Computed values

GGA-PBEsol predicts that Na4Y2ScInS8 [C2/m, no. 12] has a unit cell volume (Z = 2) of 678.1 Å³.